r2SCAN+rVV10 gives Hg3Mn2Se5 [I-4m2] a conventional cell volume (20 atoms) of 542.6 Å³ and a volume per atom of 27.13 Å³.
PBEsol gives Cs2BaSn2S4 [C2/m] a volume of the conventional unit cell of 582.0 Å³, a number of atoms in the cell of 18 and a volume per atom of 32.33 Å³.
PBE predicts that ScLuP2 [P4/mmm] has a volume of the unit cell (4 atoms) of 80.22 Å³ and a volume per atom of 20.06 Å³.
r2SCAN predicts that Ba4Zn [I4/mmm] has a volume of the unit cell (10 atoms) of 525.4 Å³.
r2SCAN gives Ag5Mg5La2 [Pmmm] a cell volume of 271.1 Å³ and a number of atoms in the cell of 12.
PET-OMat-S (machine-learned potential) predicts that AlCuIr2 [P4/mmm] has a cell volume (Z = 1) of 53.68 Å³.
PBEsol gives wurtzite AlAs [P6_3mc] a volume of the unit cell of 91.34 Å³, a number of formula units Z of 2 and a volume per atom of 22.84 Å³.
PBE+D3(BJ) gives W3NbS8 [P-6m2] a volume of the conventional unit cell (Z = 1) of 211.9 Å³ and a volume per atom of 17.66 Å³.